Calculated properties

Compound & Space group & Case & Functional & Remark & Result \\
\hline
La3P2Te & P-3m1 & (10-10) surface, ending in La (out of LaP) over P (out of LaP) and LaTe & r2SCAN+rVV10 & - & outward displacement of the outermost La atoms relative to the slab centre -0.29 Å \\
ordered HgTe$_{0.25}$S$_{0.75}$ & Pmn2$_{1}$ & $\mathrm{H_{i}}$ & a hydrogen-like model (on r2SCAN's band mass) & a hydrogen-like estimate & donor level below the CBM 0.00 eV; deepest defect energy level (above the VBM or below the CBM, whichever is closer) 0.00 eV \\
ThRuSi$_{3}$ & I4mm & - & DFT-r2SCAN & - & superconducting gap parameter Δ 0.026 meV; London penetration length 62 nm; SC coherence length (ξ) 3100 nm; Sommerfeld constant γ including the electron-phonon factor (1 + λ) 5.1 mJ/(K² mol of formula units); N_↑(E$_{F}$) + N_↓(E$_{F}$) 0.32 per eV per atom; Drude plasma frequency 3.7 eV \\
Sc$_{11}$Nb$_{3}$O$_{24}$ & P1 & - & DFT-r2SCAN & - & shortest Nb–O bond length 1.90 Å; shortest Sc–O bond length 2.01 Å \\
InAsSe3 & Cmc21 & interstitial As, in the growth that favours it most & r2SCAN+rVV10 with HSE06 band edges & further charges may be stable & E$_{f}$(q = +3, E$_{F}$ = E$_{VBM}$) -0.31 eV; E$_{f}$(q = +2, E$_{F}$ = E$_{VBM}$) 0.50 eV; E$_{f}$(q = +1, E$_{F}$ = E$_{VBM}$) 0.68 eV; E$_{f}$(q = 0, E$_{F}$ = E$_{VBM}$) 1.57 eV; E$_{f}$(q = -1, E$_{F}$ = E$_{VBM}$) 2.40 eV \\
Li$_{7}$AmO$_{6}$ & R3 & - & DFT-r2SCAN & - & Am atomic magnetic moment μ(Am) 3.97 μ_B \\
TlPdTc$_{2}$O$_{8}$ & P-1 & - & DFT-r2SCAN & - & electron m* (∥ b) 0.58 m₀; m$_{e}$* at 16° from the ab-plane normal 4.5 m₀; m$_{e}$* at 23° from a 45 m₀ \\
(10-10)-oriented BaCoO$_{2}$ surface & P3$_{1}$21 & 6.6 Å film & DFT-HSE06 & - & mean nearest-neighbor separation 2.040 Å; slab thickness between the outermost nuclei 6.049 Å; minimum nearest-neighbour distance 1.774 Å \\
Ni$_{2}$GeO$_{4}$ (nickel germanate) & Fd-3m & +1% biaxial strain in the (001) plane & r2SCAN+rVV10 & - & volume 9.9 A^3/atom \\
TlHCO$_{2}$ (thallium(I) formate) & Pnna & $\mathrm{Pb_{Tl}}$ & r2SCAN with HSE06 band edges & - & number of unpaired electrons in the +1 charge state 0.00; number of unpaired electrons in the 0 charge state 1; number of unpaired electrons in the -1 charge state 0.00 \\
Th$_{2}$C & Fd-3m & - & DFT-r2SCAN & the magnetic order is undecided & max. atomic moment 0.06 μ_B; magnetisation μ$_{0M}$ 0.09 T; Fermi-level spin polarization magnitude 21 % \\
KFe$_{3}$Cl$_{8}$ & C2/m & - & r2SCAN+U+rVV10 & - & formation energy per atom -1.27 eV/atom \\
KCdMnBr$_{5}$ & C2/c & - & r2SCAN+U+rVV10 & - & energy separation to the next valence band of the same spin 0.00 eV \\
Pb$_{4}$CdS$_{5}$ & I4/m & - & DFT-r2SCAN & - & hole effective mass (harmonic mean over directions) 0.356 m₀ \\
ordered GaP$_{0.2}$As$_{0.8}$ & Imm2 & - & SevenNet-0 (machine-learned potential) & - & volume 23.1 A^3/atom \\
CaZnAsF & P4/nmm & - & r2SCAN+rVV10 & - & calculated E$_{g}$ 1.47 eV \\
SrYbZn$_{2}$O$_{2}$S$_{2}$ & P3m1 & - & DFT-r2SCAN & - & Im ε$_{inter}$ at ħω = 3 eV 0.80; Im ε$_{inter}$ at ħω = 5 eV 2.6 \\
NiGe (nickel germanide) & P6$_{3}$/mmc & - & DFT-r2SCAN & - & 450 nm reflectance 52 %; 550 nm reflectance 59 %; 633 nm reflectance 55 %; 650 nm reflectance 56 % \\
Li$_{2}$CoCl$_{4}$ & P2/m & - & r2SCAN+U & - & modulus of elasticity in shear 17.5 GPa; Young's modulus (Y) 43.4 GPa; lateral contraction ratio ν 0.24; ρ 2.67 g/cm^3; inverse volume compressibility 27.4 GPa; universal anisotropy index A^U 0.32 \\
Eu$_{2}$PdSi$_{3}$ & P6/mmm & - & DFT-r2SCAN & - & incompressibility 77 GPa \\
InGaSe$_{3}$ & P6$_{1}$ & - & r2SCAN+rVV10 & - & incompressibility 33 GPa \\
LiAg$_{2}$Cd & Pmmn & - & DFT-r2SCAN & - & formation energy per atom -0.17 eV/atom \\
(100)-oriented Ge$_{2}$ON$_{2}$ surface & Cmc2$_{1}$ & a half-occupied layer of O termination above Ge, from the bulk band edges & DFT-r2SCAN & - & surface electron affinity χ 6.54 eV \\
Sc$_{2}$ZnAs & Amm2 & - & DFT-r2SCAN & - & shortest Zn–As bond length 2.58 Å; shortest Sc–Zn bond length 2.76 Å \\